Simulation summary

Task: estimate the PET-OMat-S (machine-learned potential) result for hcp Cd (P63/mmc) (remark: doubtful: it relaxed to a cell whose proportions differ from the given one's by over 8%).
Answer: cell volume V (2 atoms) 45.34 Å³ and volume per atom 22.67 Å³

Q: What does DFT-PBEsol give for ZrTiGe (I4/mmm)?
A: The cell volume V (Z = 4) is 210.6 Å³.

Q: What does DFT (r2SCAN) give for Ag3VS4 (P-43m)?
A: The cell volume V (8 atoms) is 214.1 Å³.

Q: What does DFT-PBEsol give for MgZnO2 (P-3m1)?
A: The cell volume V is 114.4 Å³, the number of formula units Z is 3 and the volume per atom is 9.531 Å³.

Q: What does DFT (r2SCAN) give for KLiAu (P4/nmm)?
A: The cell volume V (6 atoms) is 162.2 Å³.

Task: estimate the DFT-PBEsol result for Ga6P3As2Sb (P3m1).
Answer: cell volume V (Z = 1) 267.2 Å³

Q: What does DFT-PBEsol give for LiAgTaNbO6 (R3)?
A: The cell volume V (hexagonal axes) is 343.4 Å³, the number of atoms in the cell is 30 and the volume per atom is 11.45 Å³.

Task: estimate the r2SCAN+rVV10 result for potassium thioantimonite (P2_13).
Answer: cell volume V 826.8 Å³ and number of formula units Z 4